First-principles data

Within PBEsol+DMFT at 600 K with a fixed double counting, Fe5Co3Al20 in Amm2 (double counting: fixed, bands: pbesol, kelvin: 600) is found to have a magnetic-ion contribution to the states at the poorer edge of the DMFT gap (0 if there is no gap or a wide band sets it) of 0.00 % and an electronic heat capacity coefficient by DMFT of 76 mJ/(mol K²).